We ran HSE06 + spin-orbit coupling on electron carriers in MgMo$_{2}$O$_{7}$ [P2$_{1}$/c] and found that its largest ratio of power factor to scattering time at 300 K is 12 ×10¹⁰ W/(m K² s), its largest ratio of power factor to scattering time at 600 K is 18 ×10¹⁰ W/(m K² s) and its largest ratio of power factor to scattering time at 900 K is 19 ×10¹⁰ W/(m K² s).